Q: What does LDA give for CsCl-type LiPd (Pm-3m)?
A: The volume of the unit cell (Z = 1) is 24.15 Å³ and the volume per atom is 12.07 Å³.

Q: What does r2SCAN+rVV10 give for CsRbBeI₄ (P2₁/m)?
A: The unit cell volume (Z = 2) is 576.1 Å³.

Q: What does HSE06+D3 give for ZrMoWO8 (P3m1) (remark: doubtful: two programs disagree under rVV10)?
A: The unit cell volume is 183.2 Å³, the number of formula units Z is 1 and the volume per atom is 16.66 Å³.

Q: What does PBE give for La₃Ni₄Si₄ (Immm)?
A: The unit cell volume (Z = 2) is 407.2 Å³.